DFT results

CsCl-type PbTe / PW91 / cell volume V: 63.21 Å³ / number of formula units Z: 1
La3AsS2 (Immm) / r2SCAN / cell volume: 323.5 Å³ / number of atoms in the cell: 12
Bi2ScAlO6 (P4/mmm) / PBEsol / unit cell volume: 118.4 Å³ / number of atoms in the cell: 10 / volume per atom: 11.84 Å³
ScAl6GaN8 (P3m1) / WC / volume of the unit cell (16 atoms): 177.9 Å³